Simulation summary

formula & space group & functional & result \\
\hline
K4BeF6 & Cc & DFT-r2SCAN & E_hull 56 meV per atom; cohesive energy 4.26 eV/atom; calculated density 2.57 g cm⁻³ \\
Rb3Li2UBr9 & P-3m1 & r2SCAN+U & E_hull 31 meV per atom; calculated density 4.02 g cm⁻³ \\